1. B2 ScAg: PBEsol unit cell volume 38.65 Å³, number of atoms in the cell 2